| crystal | space group | system | method | remark | result |
|---|---|---|---|---|---|
| molybdenum carbide (Mo2C) | P-31m, no. 162 | - | DFT (PBEsol) | - | density of states within about 0.2 eV of the Fermi level 0.641 states/eV per atom |
| NbPt2Cu | Pmmm | - | SCAN | - | density of states within about 0.2 eV of the Fermi level 0.472 states/eV per atom; mean Fermi velocity 6.046 10⁵ m/s |
| gold indium antimonide (Au2In2Sb) | P-3m1, no. 164 | biaxially strained by +1% in the (0001) plane | DFT-LDA | doubtful | density of states within about 0.2 eV of the Fermi level 0.398 states/eV per atom |
| V-Pt compound V5Pt | C2/m, no. 12 | - | DFT (r2SCAN) | - | density of states within about 0.2 eV of the Fermi level 0.700 states/eV per atom |
| cobalt germanide (Co8Ge) | I4/mmm, no. 139 | - | DFT (PBEsol) | - | density of states within about 0.2 eV of the Fermi level 0.991 states/eV per atom; spin polarisation near the Fermi level -55.81 %; largest spin moment on one atom 1.526 μB |
| In-Bi compound In7Bi2 | P-31m, no. 162 | - | hybrid DFT (HSE06) | doubtful | density of states within about 0.2 eV of the Fermi level 0.434 states/eV per atom |
| Sn4CdTe5 | I4 | on the lattice of Sn4GeTe5 | DFT-LDA | - | density of states within about 0.2 eV of the Fermi level 0.136 states/eV per atom |
| CaMgLaWO6 | Cm, no. 8 | - | hybrid DFT (HSE06) | - | density of states within about 0.2 eV of the Fermi level 0.252 states/eV per atom |